Calculations on AgTi<sub>3</sub> (space group Pm-3n, No. 223) with r2SCAN meta-GGA yield a principal EFG component V<sub>zz</sub> at the Ti site of 3.54 ×10²¹ V/m², an asymmetry parameter η of the Ti EFG tensor of 0.12, a magnitude of the Ti quadrupole coupling constant of 21.1 MHz, a highest ν<sub>NQR</sub>(Ti) of 4.52 MHz, a principal EFG component V<sub>zz</sub> at the Ag site of 0.42 ×10²¹ V/m² and an asymmetry parameter η of the Ag EFG tensor of 0.00.
Calculations on NbTeSe (space group P3m1, No. 156) with r²SCAN+rVV10 yield a mean net atomic charge of Nb from Bader analysis of 1.40 e, a mean net atomic charge of Te from Bader analysis of -0.55 e and a mean net atomic charge of Se from Bader analysis of -0.84 e.
With r2SCAN meta-GGA, we obtain for PtAu2Zn8 (space group C2/m) a Zn–Zn nearest-neighbor distance of 2.55 Å, a Pt–Zn nearest-neighbor distance of 2.58 Å and an Au–Zn nearest-neighbor distance of 2.68 Å.
Calculations on CoVTa (space group Amm2, No. 38) with r2SCAN meta-GGA yield a 44 component of the elastic stiffness tensor in Voigt notation of 74.2 GPa, a 55 component of the elastic stiffness tensor in Voigt notation of 77.1 GPa and a 66 component of the elastic stiffness tensor in Voigt notation of 85.3 GPa.
Calculations on Er<sub>Sr</sub> in Ga<sub>2</sub>SrAs<sub>2</sub>O<sub>7</sub> (space group R32, No. 155) (at the chemical potential limit most favorable to the defect) with r²SCAN with HSE06 band edges (remark: The perfect crystal gains by a distortion that a defect or a carrier set off in another calculation, so it is probably unstable at 0 K, and these numbers are for the undistorted form) yield a ΔH<sub>f</sub> (E<sub>F</sub> = E<sub>VBM</sub> + E<sub>g</sub>/2) of 2.40 eV.
With r2SCAN meta-GGA, we obtain for SrCa3Zn2 (space group P4mm) an interband imaginary permittivity ε″ at 3 eV of 3.0 and an interband imaginary permittivity ε″ at 5 eV of 3.5.
With derived from AMSET without the carriers' screening of phonons (r²SCAN's bands fitted to HSE06's, with spin-orbit coupling), and from the phonons' Boltzmann equation (r²SCAN), we obtain for NbTaRaSe<sub>4</sub> (space group Pbcm, No. 57) a ZT_max (p-type, T = 600 K, κ<sub>ph</sub> scaled from 300 K) of 0.46.
With HSE06 hybrid DFT, we obtain for V<sub>N</sub><sup>0</sup> (next to 4 Hf and 2 Nb) in Nb<sub>2</sub>Hf<sub>2</sub>CN<sub>3</sub> (space group P4/mmm, No. 123) (32-atom cell, chemical potentials of the pure elements) (remark: doubtful: it includes the strain energy of another functional's geometry) an energy of formation of 2.5 eV.
Calculations on Rh<sub>5</sub>TaZr<sub>6</sub> (space group Immm, No. 71) with r2SCAN meta-GGA yield an interband imaginary permittivity ε″ at 3 eV of 13 and an interband imaginary permittivity ε″ at 5 eV of 12.
Calculations on GaBiNa<sub>2</sub>Br<sub>6</sub> (space group R3, No. 146) with HSE06 hybrid DFT yield a calculated smallest direct gap of 2.81 eV, a calculated energy gap including spin-orbit interaction of 1.71 eV and a calculated minimum direct band gap with spin-orbit coupling of 1.71 eV.
With HSE06 hybrid DFT, we obtain for C<sub>22</sub>H<sub>30</sub>N<sub>4</sub>O<sub>6</sub> (space group P-1, No. 2) a calculated smallest direct gap of 2.77 eV and a calculated energy gap including spin-orbit interaction of 2.70 eV.
With HSE06 hybrid DFT, we obtain for PdMgKCl<sub>6</sub> (space group C2, No. 5) a max. abs. magnetic moment per Pd atom (within atomic spheres) of 0.55 μB and a max. abs. magnetic moment per Cl atom (within atomic spheres) of 0.14 μB.
With HSE06 hybrid DFT, we obtain for Ru<sub>W</sub><sup>0</sup> (site 1 of 3) in ordered W<sub>0.75</sub>Mo<sub>0.25</sub>Ru<sub>3</sub> (space group Pmm2, No. 25) (32 atoms/cell) a N(E) within ~0.4 eV of E<sub>F</sub> of 0.732 states/eV per atom.
With HSE06+SOC, we obtain for the interface of In<sub>0.6875</sub>Ga<sub>0.3125</sub>As with In<sub>0.8125</sub>Ga<sub>0.1875</sub>P, coherently strained to (110)-oriented InP a band offset CBM(In<sub>0.8125</sub>Ga<sub>0.1875</sub>P) − CBM(In<sub>0.6875</sub>Ga<sub>0.3125</sub>As) of 0.339 eV, a band offset VBM(In<sub>0.6875</sub>Ga<sub>0.3125</sub>As) − VBM(In<sub>0.8125</sub>Ga<sub>0.1875</sub>P) of 0.471 eV, a calculated band gap E<sub>g</sub> of In<sub>0.6875</sub>Ga<sub>0.3125</sub>As of 0.500 eV and a calculated band gap E<sub>g</sub> of In<sub>0.8125</sub>Ga<sub>0.1875</sub>P of 1.310 eV.
Calculations on Fe<sub>3</sub>V<sub>2</sub>S<sub>4</sub> (space group Cm, No. 8) with MS1 (remark: doubtful) yield a calculated VBM–CBM gap of 0.0 eV.
With r2SCAN meta-GGA, we obtain for Ta<sub>2</sub>CaK<sub>2</sub>O<sub>7</sub> (space group I4/mmm, No. 139) a calculated smallest direct gap of 3.06 eV and a calculated energy gap including spin-orbit interaction of 2.58 eV.
With DFT (PBEsol), we obtain for Ga<sub>4</sub>Mg<sub>6</sub>Ba (space group P-6m2, No. 187) a N(E) within ~0.4 eV of E<sub>F</sub> of 0.329 states/eV per atom.
With PBEsol+DMFT, we obtain for NiTeO (space group P4/nmm, No. 129) a largest long-lived d-shell local moment in the paramagnetic state of 1.721 μB and a largest unscreened (instantaneous) d-shell local moment of 1.826 μB.
Calculations on NbTiAlO<sub>6</sub> (space group P4<sub>2</sub>nm, No. 102) with r2SCAN meta-GGA yield a density-of-states mass of conduction electrons of 1.7 mₑ, a N<sub>C</sub> (300 K) of 5.7e+19 cm⁻³, a gap to the next-higher conduction band of 0.12 eV, a m<sub>h</sub>* of 1.9 mₑ, a m*<sub>DOS</sub>,h of 1.9 mₑ and a hole effective density of states (Nv) at room temperature of 6.6e+19 cm⁻³.
Calculations on GdNiO2 (space group C2/m) with r²SCAN+U yield a ρ of 6.41 g/cm³ and a decomposition energy (negative if stable) of 297 meV/atom.
Calculations on the (010) surface of Ba4CoNbO8 (space group Cmmm) (ending in O over Ba2O) with r²SCAN+U yield a surface energy σ of 0.5 J m⁻².
With r2SCAN meta-GGA, we obtain for YCuZnP2 (space group P3m1) a compression modulus of 99 GPa.
Calculations on PaHSe<sub>2</sub> (space group R3m, No. 160) with r²SCAN+rVV10 yield an ab-plane effective electron mass of 3.2 mₑ.
Calculations on HgCdSe2 (space group P3m1) with PET-OMAD-S (machine-learned potential) yield a lowest optical phonon frequency at Γ (imaginary shown as negative) of 18.98 cm-1.
Calculations on AlGaSe<sub>3</sub> (space group Cc, No. 9) with r²SCAN+rVV10 and r²SCAN (remark: signs depend on the cell's orientation) yield a piezoelectric strain constant d31 of 0.1 pC/N, a piezoelectric strain constant d32 of -0.2 pC/N, a piezoelectric strain constant d33 of 0.3 pC/N and a piezoelectric strain constant d35 of -0.3 pC/N.
Calculations on C<sub>12</sub>H<sub>14</sub>CdCl<sub>4</sub>N<sub>2</sub> (space group P2<sub>1</sub>/c, No. 14) with r²SCAN+rVV10 shifted to the HSE06 gap yield a refractive index extrapolated to infinite wavelength of 1.80, a high-frequency dielectric constant ε<sub>∞</sub> of 3.26, an index of refraction at 589 nm of 1.86, a birefringence in the long-wavelength limit of 0.221, a Δn at 589 nm of 0.273 and an Abbe number V<sub>d</sub> of 20.
Calculations on SbAsP<sub>2</sub> (space group Cm, No. 8) (at 300 kelvin) with r²SCAN+rVV10 yield a lattice thermal conductivity along the a axis of 2.6 W/m·K, a b-direction phonon thermal conductivity k<sub>ph</sub> of 23 W/m·K and a lattice thermal conductivity along the c axis of 5.3 W/m·K.
Calculations on Y2WO6 (space group P212121) (at 600 K) with r2SCAN meta-GGA yield a lattice contribution to the thermal conductivity along a within one grain of size 100 nm of 1.8 W/m·K, a lattice contribution to the thermal conductivity along b within one grain of size 100 nm of 1.6 W/m·K and a single-grain lattice thermal conductivity κ<sub>l</sub> (c axis, 100 nm grain) of 1.6 W/m·K.
Calculations on orthorhombic Y<sub>4</sub>C<sub>5</sub>(010) on a tetragonal HgI<sub>2</sub>(001) substrate with r²SCAN+rVV10 (remark: this method failed a lab check: work of separation) yield an ideal work of separation (W<sub>sep</sub>) of 2.04 J m⁻².
With vdW-DF-C09, we obtain for Ag<sub>2</sub>PbSe<sub>2</sub> (space group P-3m1, No. 164) an enthalpy of formation of -0.2 eV per atom.
Calculations on Fe<sub>4</sub>Y<sub>2</sub>SiGe<sub>3</sub> (space group Amm2, No. 38) with GAM (remark: doubtful: it relaxed to a cell whose proportions differ from the given one's by over 8%) yield a volume per atom of 16 A^3/atom.
Calculations on CdV<sub>2</sub>O<sub>10</sub>P<sub>2</sub> (space group P2<sub>1</sub>/c, No. 14) with HSE06 hybrid DFT yield a calculated VBM–CBM gap of 3.5 eV.